Simulation summary

r2SCAN+rVV10 gives P63/mmc TaS2(0001) on R-3m Bi2Te2S(0001) (remark: this method failed a lab check: work of separation) a work of separation of 0.30 J m⁻².

r2SCAN+rVV10 gives rhombohedral cesium trichlorogermanate an energy above the ground-state hull of 0.0 meV/atom, a cohesive energy of 3.35 eV atom⁻¹ and a density of 3.37 g/cm3. In experiments on CsGeCl3 (hexagonal), the density is 3.15 g/cm³ (298 K).

r2SCAN+rVV10 with HSE06 band edges gives interstitial H in 1T-HfS2 [P-3m1] (in the growth that favours it most) a midgap formation energy of 0.94 eV.

DFT-PBEsol gives TaSi5C6 [P3m1] a mean atomic volume of 11.0 Å^3/atom.